Simulation summary

formula  space group  functional  remark  result
Co2CrGe  P6_3/mmc, no. 194  DFT-r2SCAN  -  unit cell volume (Z = 2) 100.3 Å³
AuTeI  P2_1/c, no. 14  AM05  it relaxed far from the starting structure  unit cell volume (Z = 4) 660.4 Å³